At the HSE06 level, InN₄Sc₃ in I4/mmm (4.5 GPa) shows a calculated minimum direct band gap of 1.783 eV.
According to r²SCAN+U, Mg2MoO4 in Fd-3m has a ρ of 4.46 g/cm3 and an E_hull (compound itself excluded from the hull) of 112 meV atom⁻¹.
At the r2SCAN level, B₄IrY in Cmmm shows a reflectance at 450 nm of 41 %, a reflectance at 550 nm of 35 %, a reflectance at 633 nm of 32 % and a reflectance at 650 nm of 32 %.
According to HSE06, AsBaMn₂N in I4mm (remark: doubtful: it relaxed to a cell whose proportions differ from the given one's by over 8%) has a calculated band-gap energy of 0.26 eV.